DFT results

Crystal & Space group & Theory & Result \\
\hline
ZnInGaTe$_4$ & I$\bar{4}$ & r²SCAN+rVV10 & root mean square atomic displacement (Zn, ∥ c, 298 K) 0.129 Å; rms displacement of Zn perpendicular to c at 298 K 0.128 Å; root mean square atomic displacement (In, ∥ c, 298 K) 0.125 Å; rms displacement of In perpendicular to c at 298 K 0.118 Å; root mean square atomic displacement (Ga, ∥ c, 298 K) 0.113 Å; rms displacement of Ga perpendicular to c at 298 K 0.127 Å \\
Na$_5$Tb$_4$Si$_4$O$_{16}$F & I$\bar{4}$ & r²SCAN & root mean square atomic displacement (O, ∥ c, 298 K) 0.092 Å; rms displacement of O perpendicular to c at 298 K 0.089 Å; root mean square atomic displacement (F, ∥ c, 298 K) 0.120 Å; rms displacement of F perpendicular to c at 298 K 0.092 Å \\